Simulation summary

Task: estimate the r2SCAN+rVV10 result for triclinic C6H10Ag2I2N2S2 (space group P-1).
Answer: bulk elastic modulus 15 GPa

Q: What does DFT-r2SCAN give for tetragonal SrMgAu2Ga(001) surface (space group I-4m2) (a half layer of Au termination above MgGa)?
A: The work function φ is 4.18 eV.

Task: estimate the r2SCAN+rVV10 result for triclinic C16H10CdCl2N10S2 (space group P-1).
Answer: Cd-site Vzz 8.48 ×10²¹ V/m², asymmetry parameter of the electric field gradient at Cd 0.49, S-site Vzz 21.0 ×10²¹ V/m², asymmetry parameter of the electric field gradient at S 0.17, absolute value of the nuclear quadrupole coupling constant of sulfur 35.3 MHz and frequency of the uppermost S NQR line 17.7 MHz

Q: What does r2SCAN+rVV10 give for trigonal CsPbScCl6 (space group P312)?
A: The formation enthalpy is -2.12 eV/atom.